Task: estimate the r2SCAN+U+rVV10 result for (NH4)2Ni(H2P2O7)2·2H2O in P-1.
Answer: cell volume 351.0 Å³, number of formula units Z 1 and volume per atom 9.000 Å³

Task: estimate the r2SCAN+rVV10 result for LiAgSrCl4 in Imma.
Answer: cell volume (Z = 4) 697.2 Å³ and volume per atom 24.90 Å³